Compound  Space group  Method  Calculated lowest direct bandgap including spin-orbit interaction [eV]
orthorhombic Lu3TaO7  No. 63  r²SCAN  3.74
YWB4  Pbam  r²SCAN  0.43